First-principles data

C7H12AgNO3S (C2) was studied in r²SCAN+rVV10, where its cell volume V (100 atoms) equals 991.0 Å³ and its volume per atom equals 9.910 Å³.
Within PET-MAD-S 1.6 (machine-learned potential), RbZn2AsS (I-4m2) is found to have a cell volume V of 267.0 Å³ and a number of formula units Z of 2.
Within DFT (PBEsol), niobium monophosphide (NbP) (I41md) is found to have a cell volume V (8 atoms) of 124.3 Å³.
La6Pd5Pt (Immm) was studied in r2SCAN meta-GGA, where its cell volume V (Z = 2) equals 591.8 Å³.
Within r2SCAN meta-GGA, TmTa3O6 (R32) is found to have a cell volume V (hexagonal axes) of 373.8 Å³ and a number of formula units Z of 3.
dirubidium trisulfide (Rb2S3) (Cmc21) was studied in DFT (PBEsol), where its cell volume V (Z = 4) equals 576.3 Å³ and its volume per atom equals 28.81 Å³.
Within DFT (PBEsol), Ca6SnSiNF (F-43m) is found to have a cell volume V of 881.0 Å³, a number of formula units Z of 4 and a volume per atom of 22.02 Å³.
Li2AgSn (F-43m) was studied in DFT (PBEsol), where its cell volume V (16 atoms) equals 270.5 Å³.
Within PET-OMat-S (machine-learned potential), CdIn3Ga8 (P-4m2) is found to have a cell volume V (12 atoms) of 265.1 Å³.
Within r²SCAN+rVV10, CaGa2Sb2 (R-3m) is found to have a cell volume V (hexagonal axes, 15 atoms) of 412.7 Å³.
Within r2SCAN meta-GGA, V4AlGeC2 (P-6m2) is found to have a cell volume V (Z = 1) of 94.24 Å³ and a volume per atom of 11.78 Å³.
Within r²SCAN+U, SrLaFe2O6 (P321) is found to have a cell volume V (30 atoms) of 354.3 Å³ and a volume per atom of 11.81 Å³.